Computed values

compound  symmetry  functional  result
Y6N5  C2/m  DFT-r2SCAN  volume of the conventional unit cell (Z = 2) 357.3 Å³
Pb6C4SnGe  C2  PET-OMat-S (machine-learned potential)  volume of the conventional unit cell 584.8 Å³; number of atoms in the cell 24; volume per atom 24.36 Å³
HfTaN  P3m1  DFT-PBEsol  volume of the conventional unit cell 42.18 Å³; number of atoms in the cell 3
BaZn2GeSi  I4mm  DFT-PBEsol  volume of the conventional unit cell 202.8 Å³; number of atoms in the cell 10
NaLiZnP2O7  P21/c  DFT-r2SCAN  volume of the conventional unit cell (Z = 4) 590.9 Å³
CsRb2InBr4  P2/m  r2SCAN+rVV10  volume of the conventional unit cell (8 atoms) 325.1 Å³
TiSnSi2O8  P3  SevenNet-0 (machine-learned potential)  volume of the conventional unit cell (Z = 1) 234.5 Å³
NiAuSn4  P4/mmm  DFT (LDA)  volume of the conventional unit cell 130.5 Å³; number of atoms in the cell 6; volume per atom 21.75 Å³
ZnSnO3  C2/m  SevenNet-0+D3(BJ) (machine-learned potential)  volume of the conventional unit cell 259.4 Å³; number of atoms in the cell 20
rock-salt ThN  Fm-3m  AM05  volume of the conventional unit cell (Z = 4) 134.5 Å³
Li2TiF6  P42/mnm  PET-OMat-S+D3(BJ) (machine-learned potential)  volume of the conventional unit cell (18 atoms) 192.8 Å³
LuSbO4  P2/c  DFT-r2SCAN  volume of the conventional unit cell 149.2 Å³; number of atoms in the cell 12
YbPd3Pt2  Cmmm  DFT-r2SCAN  volume of the conventional unit cell (Z = 2) 212.5 Å³
NpAg2Au2  C2/m  DFT-r2SCAN  volume of the conventional unit cell (Z = 2) 204.7 Å³; volume per atom 20.47 Å³
Hf4InPC2  P-6m2  DFT-PBEsol  volume of the conventional unit cell (Z = 1) 128.3 Å³
AgAlSSe  Pm  r2SCAN+D3(BJ)  volume of the conventional unit cell (8 atoms) 176.7 Å³